Simulation summary

C13H18O2 in P-1 / r2SCAN+rVV10 / conventional cell volume (66 atoms) 516.8 Å³
BrCsGeO6 in P312 / vdW-DF3-opt2 / cell volume 144.0 Å³ / number of atoms in the cell 9 / volume per atom 16.00 Å³
LaCoO3 in R-3c / r²SCAN / unit-cell volume (hexagonal axes) 330.3 Å³ / number of formula units Z 6 / volume per atom 11.01 Å³
AlLi3Se3 in Cm / HSE / cell volume (Z = 2) 300.6 Å³ / volume per atom 21.47 Å³
cubic perovskite SrNbO3 in Pm-3m / HSE / unit cell volume 65.05 Å³ / number of formula units Z 1
Cs2HgTe in Fm-3m / GGA-PBEsol / unit cell volume 681.9 Å³ / number of atoms in the cell 16 / volume per atom 42.62 Å³
KLaZr2O6 in Imm2 / SevenNet-l3i5 (machine-learned potential) / unit cell volume (20 atoms) 287.9 Å³
lithium niobate-type FeO3Ti / CHGNet 0.3.0 (machine-learned potential) / volume of the conventional unit cell (hexagonal axes, 30 atoms) 325.2 Å³